DFT results

Calculations on NiCr2ZrO6 (P-1) with r²SCAN+U yield a cell volume V of 818.4 Å³ and a number of formula units Z of 8.

Calculations on alpha-RbAlF4 (P4/mbm) with PET-MAD-S 1.6 (machine-learned potential) yield a volume of the conventional unit cell of 164.6 Å³ and a number of atoms in the cell of 12.

Calculations on MgCdHg3S5 (R3m) with PET-OMat-S (machine-learned potential) yield a cell volume (hexagonal axes, 30 atoms) of 779.8 Å³ and a volume per atom of 25.99 Å³.

Calculations on Ag5Al4 (Immm) with DFT (r2SCAN) yield a unit cell volume (18 atoms) of 294.9 Å³.

With r²SCAN+rVV10, we obtain for FeVOF6 (Cmc21) a unit cell volume of 491.0 Å³ and a number of formula units Z of 4.

Calculations on HfMoCN (R3m) with DFT (r2SCAN) yield a volume of the unit cell (hexagonal axes, 12 atoms) of 133.1 Å³.

Calculations on OsBi2Sb2Br2 (I4/m) with DFT-PBE yield a unit cell volume of 987.6 Å³, a number of atoms in the cell of 28 and a volume per atom of 35.27 Å³.

With DFT (r2SCAN), we obtain for CeRh3B (Pm-3m) a volume of the conventional unit cell (Z = 1) of 74.50 Å³.

Calculations on B2 MnNi (Pm-3m) with AM05 yield a unit cell volume of 23.57 Å³ and a number of atoms in the cell of 2.

With r²SCAN+rVV10, we obtain for SrCaHgP2 (Cmc21) a unit cell volume of 489.2 Å³ and a number of formula units Z of 4.

Calculations on FeBi2F8 (C2/m) with PET-OMat-S (machine-learned potential) yield a unit-cell volume of 334.1 Å³ and a number of atoms in the cell of 22.

With PET-OMAD-S (machine-learned potential), we obtain for CoReO4 (Cmmm) a unit cell volume (Z = 2) of 114.9 Å³.

With DFT (r2SCAN), we obtain for La2RhPt3Sn4 (P-4m2) a unit cell volume of 225.2 Å³, a number of formula units Z of 1 and a volume per atom of 22.52 Å³.

Calculations on Ac2PuO6 (Pnnm) with DFT (r2SCAN) yield a volume of the conventional unit cell (Z = 2) of 360.5 Å³ and a volume per atom of 20.03 Å³.

Calculations on zinc blende CdTe with DFT-PBEsol yield a unit cell volume of 270.8 Å³ and a number of formula units Z of 4.

Calculations on InGa4Sb5 (Imm2) with PET-OMat-S (machine-learned potential) yield a unit cell volume of 624.8 Å³ and a number of formula units Z of 2.